- GaBN2 (P-4m2): TPSS cell volume V (Z = 1) 34.11 Å³, volume per atom 8.528 Å³
- rhombohedral ScAl3 (No. 166): DFT (r2SCAN) cell volume V (hexagonal axes) 204.6 Å³, number of atoms in the cell 12, volume per atom 17.05 Å³